DFT results

Formula & Symmetry & Case & Theory & Remark & Result & experiment \\
\hline
W2Ag & P-3m1 & - & DFT (PBEsol) & - & V/N 15.9 Å^3/atom & - \\
La3MgGa3Si2O14 & P321 & - & PBEsol, for one domain at 0 K & - & magnitude of the longitudinal piezoelectric coefficient d$_{33}$ along c 0.0 pC/N & - \\
Tl3NbSe4 & I-43m & - & HSE06 with spin-orbit coupling & - & offset of the lowest direct bandgap above the fundamental bandgap (HSE06 hybrid functional with spin–orbit interaction) 0.17 eV; HSE06 band gap reduction due to spin-orbit coupling 0.36 eV & - \\
Sn3TeI2Br2 & P-3m1 & - & r2SCAN+rVV10 & - & ΔH$_{f}$ -0.55 eV atom⁻¹ & - \\
BaSrCr$_{2}$Se$_{4}$ (barium strontium chromium selenide) & Pmmn, #59 & - & DFT (PBE) & - & site magnetic moment (max.) 3.08 Bohr magnetons; magnetization 0.00 T; energy of the lowest non-ferromagnetic order relative to the ferromagnetic state -276 meV per magnetic atom & - \\
Ca$_{4}$MnO$_{5}$ (calcium manganese oxide) & C2/m, #12 & - & r2SCAN+U & - & site magnetic moment (max.) 4.34 Bohr magnetons; magnetization 0.00 T; energy of the lowest non-ferromagnetic order relative to the ferromagnetic state -3 meV per magnetic atom & - \\
intermetallic LaYCu$_{4}$ & Immm, #71 & - & r2SCAN meta-GGA & - & V/N 19.4 Å^3/atom & - \\
AlB3N4 & P-43m & - & DFT (PBEsol) & - & calculated band gap 3.44 eV & - \\
SrPt$_{3}$P (strontium platinum phosphide) & P4mm, #99 & - & anisotropic Eliashberg theory in PBEsol & - & critical temperature within the anisotropic Migdal–Eliashberg formalism 6.4 K & SrPt3P (P4/nmm): superconducting temperature 8.5 K (single crystal, electrical resistivity) \\
NbNBr$_{2}$ & P2$_{1}$/m, #11 & - & r2SCAN+D4 & - & calculated Kane energy E$_{P}$ of the lowest direct interband transition 0.00 eV & - \\
MnSnF4 & I41md & - & PBE+U & - & crystal density 4.15 g/cm3 & - \\
LiSbSCl$_{2}$ & Cmcm, #63 & - & HSE06 hybrid DFT & - & calculated min. direct gap 2.87 eV & - \\
LiThCuP$_{2}$ (lithium thorium copper phosphide) & P3m1, #156 & - & DFT-LDA & - & crystal density 6.78 g/cm3 & - \\
zinc-blende GaP & F-43m & - & DFT (PBEsol) & - & elastic tensor component C$_{44}$ 67.35 GPa; ν$_{VRH}$ 0.242; H$_{V}$ (empirical estimate) 8.007 GPa; aggregate compressional wave velocity V$_{P}$ 6.120 km s⁻¹; shear sound speed (polycrystalline) 3.571 km s⁻¹; θ$_{D}$^el 433.6 K & C44 70.5 GPa (single crystal, 298 K), Poisson's ratio 0.31 (single crystal), Knoop hardness 964 kgf/mm² (zincblende), longitudinal speed of sound 6.32 km/s (298 K), transverse speed of sound 3.75 km/s, Debye temperature 446 K (sphalerite) \\
SnGe3O8 & Immm & - & DFT (PBEsol) & - & lowest q = 0 optical phonon frequency ν$_{opt}$ (minus sign if imaginary) 122.5 cm^-1 & - \\
NiAs-type LaI & - & - & r2SCAN meta-GGA & - & compression modulus 44 GPa & - \\
CsCl-type YTl & Pm-3m & - & derived from the RPA on formation and cohesion (on PBEsol's orbitals) & - & RPA formation energy of the compound per Tl atom -0.90 eV & - \\
Al2Zr2O5S2 & I4/mmm & - & DFT (PBE) & - & crystal density 4.37 g/cm3; E$_{compound}$ − E$_{competing}$ phases 60 meV atom⁻¹; E$_{coh}$ per atom 6.39 eV atom⁻¹ & - \\
SrBrCl & P4/nmm & no spin & r2SCAN+rVV10 & - & V/N 30.5 Å^3/atom & - \\
RuC2 & Pmmn & - & vdW-DF & doubtful: it relaxed to a cell whose proportions differ from the given one's by over 8% & calculated band gap 0.00 eV & - \\
Pb$_{2}$HfTiO$_{6}$ (lead hafnium titanium oxide) & R3m, #160 & - & DFT (PBE) & - & crystal density 8.973 g/cm3; mean nearest-neighbour (NN) spacing 2.073 angstrom; lattice parameter along the a axis 5.750 angstrom; c-axis length 14.28 angstrom & - \\
rock-salt SnSb & Fm-3m & - & r2SCAN meta-GGA & - & transparency bandwidth above the lowest plasmon energy 0.00 eV; energy width of the hyperbolic regime 0.00 eV; CIELAB chroma 1; lightness in CIE L*a*b* colour space 93; CIE a* 0.00; b* value -1 & - \\
AlSbO$_{3}$ & R$\bar{3}$, #148 & - & r2SCAN+D4 & - & net magnetic moment μ 0.00 Bohr magnetons per atom & - \\
VN (vanadium nitride) & P6$_{3}$mc, #186 & (0001) in-plane biaxial strain of +0.5% & DFT (PBE) & - & lattice parameter along the a axis 3.021 angstrom; c-axis length 5.450 angstrom; crystal density 5.008 g/cm3; mean nearest-neighbour (NN) spacing 1.867 angstrom; min. V–1NN distance 1.867 angstrom; distance from V to its farthest first-shell neighbor 1.944 angstrom & unstrained VN (B1 rock-salt, Fm-3m): density 6.04 g/cm³ (directly measured, not X-ray) \\
MgC2 & P42/mnm & - & r2SCAN meta-GGA & - & crystal density 2.10 g/cm3; E$_{compound}$ − E$_{competing}$ phases 310 meV atom⁻¹; E$_{coh}$ per atom 5.34 eV atom⁻¹ & density 2.073 g/cm³ (X-ray) \\
Ta$_{3}$O$_{7}$F & Imm2, #44 & - & r2SCAN meta-GGA & - & crystal density 8.37 g/cm3; E$_{coh}$ per atom 7.20 eV atom⁻¹ & - \\
Y3Sc3ReTe2 & P-62m & - & r2SCAN meta-GGA & - & ΔH$_{f}$ -0.79 eV atom⁻¹ & - \\
Tl5Se2Br & I4/mcm & - & r2SCAN+rVV10 & - & crystal density 8.71 g/cm3; E$_{compound}$ − E$_{competing}$ phases -13 meV atom⁻¹; E$_{coh}$ per atom 2.90 eV atom⁻¹ & - \\
LaPdH4 & P-6 & - & r2SCAN+rVV10 & - & ratio of the largest to the intermediate principal plasma frequency 17.8 & - \\
LiWO$_{3}$ (lithium tungsten oxide) & R3c, #161 & - & r2SCAN meta-GGA & - & V/N 10.4 Å^3/atom & - \\
KNa3I4 & Pm-3m & - & DFT (PBEsol) & - & compression modulus 16 GPa & - \\
B$_{2}$AsSb & R3m, #160 & pressure: 2 GPa & DFT (PBEsol) & - & electron effective mass 0.30 m0 & - \\